DFT results

Task: estimate the r2SCAN+U result for Ag3NiO8P2 (space group No. 12).
Answer: site-projected magnetic moment of Ni 1.74 μ_B

Task: estimate the DFT-r2SCAN result for Co4MnZn2 (space group No. 65).
Answer: site-projected magnetic moment of Mn 3.41 μ_B and site-projected magnetic moment of Zn -0.04 μ_B

Task: estimate the DFT-r2SCAN result for CoNi9Zn2 (space group P4/mmm).
Answer: site-projected magnetic moment of Co 2.15 μ_B and site-projected magnetic moment of Zn -0.03 μ_B